tetragonal SrPt2Sn2 (P4/nmm) by r2SCAN → reflectance (450 nm) 51 %, reflectance (550 nm) 64 %, reflectance (633 nm) 66 %, reflectance (650 nm) 66 %
tetragonal Ca5Zn3 (P4/mmm) by r2SCAN → reflectance (450 nm) 48 %, reflectance (550 nm) 66 %, reflectance (633 nm) 78 %, reflectance (650 nm) 79 %
tetragonal ordered YIn0.5Ga4.5 (P4/mmm) by r2SCAN → reflectance (450 nm) 79 %, reflectance (550 nm) 81 %, reflectance (633 nm) 81 %, reflectance (650 nm) 81 %
orthorhombic Sr3Pd3Zn (Cmcm) by r2SCAN → reflectance (450 nm) 43 %, reflectance (550 nm) 49 %, reflectance (633 nm) 50 %, reflectance (650 nm) 51 %